DFT results

1. CaTiSb (P4/nmm): r2SCAN + spin-orbit coupling magneto-crystalline anisotropy energy density K_MCA 0.11 MJ/m³, magnetocrystalline anisotropy energy 0.050 meV per magnetic atom
2. BaInGeF (P4/nmm): r2SCAN+rVV10 bulk modulus 48 GPa
3. Cs6SF4 (Cmcm): r2SCAN+rVV10 mean net atomic charge of Cs from Bader analysis 0.84 e, mean net atomic charge of S from Bader analysis -1.47 e, mean net atomic charge of F from Bader analysis -0.89 e
4. ytterbium thioaluminate (Cccm): DFT (r2SCAN) rms displacement of Yb along the a axis at 298 K 0.126 angstrom, r.m.s. amplitude of vibration of ytterbium parallel to the b axis at 298 K 0.110 angstrom, rms vibrational amplitude of ytterbium in the c direction at 298 K 0.104 angstrom, rms displacement of Al along the a axis at 298 K 0.076 angstrom, r.m.s. amplitude of vibration of aluminum parallel to the b axis at 298 K 0.101 angstrom, rms vibrational amplitude of aluminum in the c direction at 298 K 0.102 angstrom
5. amorphous Al76Si24 oxynitride with 48% N: r2SCAN+rVV10 (remark: a learned potential made the glass) average Born effective charge of Al 2.72 e, average Born effective charge of N -2.32 e, average Born effective charge of O -2.01 e, average Born effective charge of Si 3.10 e
6. Ag2Ga2Se3S (C2): r2SCAN + spin-orbit coupling (remark: The undoped crystal's own electrons and holes change the coefficient by 10 μV/K or more up to 10¹⁸ per cm³ at 900 K, and the second set's often at heavier doping and lower temperature too. Those values hang on the gap, and on giving electrons and holes the same relaxation time. r2SCAN usually makes a gap too narrow. HSE06 gives these bands a gap of 1.61 eV) thermoelectric power of the undoped crystal at 600 K -659 μV K⁻¹, thermoelectric power of the undoped crystal at 900 K -466 μV K⁻¹
7. Ba4Fe4O11 (P1), (01-2) surface: DFT (r2SCAN) γ_surf 0.88 J/m^2
8. Sc2In4O9 (P-3c1): a search for hops corrected in HSE06 (with a learned potential, which alone relaxed some or all structures) HSE06-calculated migration energy Em of Cu_i along the easiest route 1.37 eV
9. BaMgTe2 (Pnma), I_Te center, 4c site (0.13, 0.25, 0.75): r2SCAN+rVV10 with HSE06 band edges (+1/0) charge transition level above the VBM 1.93 eV, (+1/0) charge transition level below the CBM 0.02 eV
10. Sc5Ni9Si7 (P-6): DFT (r2SCAN) Sc 3d PDOS per atom integrated over occupied states 2.0, occupied Sc 3d band center relative to the Fermi level -2.38 eV, Ni 3d PDOS per atom integrated over occupied states 8.9, occupied Ni 3d band center relative to the Fermi level -2.39 eV, Si 3p PDOS per atom integrated over occupied states 3.2, occupied Si 3p band center relative to the Fermi level -3.56 eV
11. CsNaGe2Br6 (C2/c): r2SCAN+rVV10 VBM-referenced center of mass of the occupied Br 4p partial DOS -1.91 eV
12. La2AuZn7 (P-4m2): DFT (r2SCAN) partial DOS of La 5d states at EF per eV and La atom 1.95, partial DOS of La 4f states at EF per eV and La atom 0.12, partial DOS of Au 5d states at EF per eV and Au atom 0.097, partial DOS of Zn 3d states at EF per eV and Zn atom 0.013
13. TiO2, Cu migration by the interstitial mechanism, anatase, charge +1: CCSD(T) embedded in RPA+ (remark: this method missed its lab check) 3D migration barrier 0.68 eV
14. ZrTi4In3 (P4/mmm): DFT (r2SCAN) real part ε1 of the complex permittivity for 633 nm light 0.34, ε2 at 633 nm 20
15. Rh2InP (Pmmn): DFT (r2SCAN) unscreened free-electron (Drude) plasma energy 5.26 eV, lowest bare plasma energy over all polarisations 4.17 eV, lowest plasmon frequency 19.16 eV, localized surface plasmon resonance quality factor −ε1/ε2 at 633 nm 0.01, fraction of incident sunlight absorbed by an opaque specimen 45 %
16. K2ZrGe2O7 (C2/c): DFT (r2SCAN) rms displacement of Ge along the a axis at 298 K 0.071 angstrom, r.m.s. amplitude of vibration of germanium parallel to the b axis at 298 K 0.069 angstrom, rms vibrational amplitude of germanium in the c direction at 298 K 0.075 angstrom, rms displacement of O along the a axis at 298 K 0.111 angstrom, r.m.s. amplitude of vibration of oxygen parallel to the b axis at 298 K 0.097 angstrom, rms vibrational amplitude of oxygen in the c direction at 298 K 0.108 angstrom
17. RhSbSe4 (C2/m): r2SCAN+rVV10 bulk modulus 41 GPa
18. TaNi2B2 (I4/mmm): DFT (r2SCAN) optical reflectivity R at 450 nm 47 %, optical reflectivity R at 550 nm 54 %, optical reflectivity R at 633 nm 56 %, optical reflectivity R at 650 nm 56 %
19. CsGaSe3 (P21/c), small electron polaron: r2SCAN+rVV10 E_trap 0.93 eV, Ec − Et 1.94 eV, distortion energy E_dist 1.01 eV, hopping barrier 0.47 eV
20. YTi (Pbcm): r2SCAN + spin-orbit coupling Ti orbital moment for magnetization along the b axis -0.012 μB
21. V2MnNiIr2Al2 (P-4m2): DFT (r2SCAN) unscreened free-electron (Drude) plasma energy 3.82 eV, lowest bare plasma energy over all polarisations 3.34 eV, lowest plasmon frequency 19.76 eV, fraction of incident sunlight absorbed by an opaque specimen 44 %, T_vis of a 10 nm film 22 %, hyperbolic window width 0.00 eV
22. Co5Pt4 (I4/mmm): DFT (r2SCAN) logarithmic volume derivative of the magnetic moment 0.32, bulk modulus of elasticity 229 GPa
23. Y2RhSi3 (P6/mmm): DFT (r2SCAN) mean imaginary part of the interband dielectric function from 800 to 2500 nm 19
24. hexagonal LaGa2(10-11)/cubic LuPd(110) interface: r2SCAN+rVV10 work per unit area to separate the interface into two free surfaces 1.93 J/m^2, shortest interatomic distance across the interface 2.58 angstrom, contact potential difference (CPD) 0.14 eV